Calculated properties

Task: estimate the MACE-MPA-0 (machine-learned potential) result for TiW6Al (space group P4/mmm).
Answer: unit cell volume (8 atoms) 126.6 Å³ and volume per atom 15.83 Å³

Q: What does DFT-PBEsol give for PZT 50/50 (Pb2ZrTiO6) (space group P4mm)?
A: The cell volume V (10 atoms) is 133.8 Å³.

Task: estimate the MACE-MPA-0+D3(BJ) (machine-learned potential) result for Al2Se2S (space group Cm).
Answer: unit cell volume 429.2 Å³ and number of atoms in the cell 20

Q: What does DFT-PBE give for neodymium hexaboride (NdB6) (space group Pm-3m)?
A: The cell volume (7 atoms) is 70.70 Å³.

Q: What does PET-MAD-S 1.6 (machine-learned potential) give for indium(I) tetrafluoroborate (InBF4) (space group I-42m)?
A: The conventional cell volume (Z = 2) is 207.0 Å³.

Q: What does DFT (LDA) give for Cs2NaAlF6 (space group Fm-3m)?
A: The unit cell volume is 588.2 Å³ and the number of atoms in the cell is 40.

Q: What does DFT-PBEsol give for Ir3GaC (space group Pm-3m)?
A: The volume of the unit cell is 66.27 Å³, the number of formula units Z is 1 and the volume per atom is 13.25 Å³.

Task: estimate the DFT-r2SCAN result for CuIn2BiSe2 (space group I-4m2).
Answer: cell volume V 346.2 Å³ and number of atoms in the cell 12

Q: What does rVV10 give for Sr2BrClI2 (space group Cm)?
A: The unit cell volume (12 atoms) is 478.8 Å³ and the volume per atom is 39.90 Å³.

Task: estimate the DFT-PBEsol result for Mn7AsP3 (space group P-6m2).
Answer: volume of the conventional unit cell (11 atoms) 130.5 Å³

Task: estimate the DFT-r2SCAN result for Pd2In3 (space group P-3m1).
Answer: cell volume V (5 atoms) 99.80 Å³

Q: What does DFT-r2SCAN give for Ti3Tl (space group I4/mmm)?
A: The volume of the conventional unit cell is 147.1 Å³ and the number of formula units Z is 2.

Q: What does DFT-r2SCAN give for MoMnC (space group Pna21)?
A: The unit cell volume (Z = 4) is 140.0 Å³.

Q: What does DFT-r2SCAN give for NaSr3SiS3 (space group Pban)?
A: The unit cell volume (64 atoms) is 1706 Å³.

Task: estimate the SevenNet-l3i5 (machine-learned potential) result for CdIn7 (space group Fm-3m).
Answer: unit cell volume 872.9 Å³, number of atoms in the cell 32 and volume per atom 27.28 Å³

Q: What does DFT-r2SCAN give for Pt7Al3O6 (space group P3m1)?
A: The volume of the unit cell (Z = 1) is 189.8 Å³ and the volume per atom is 11.86 Å³.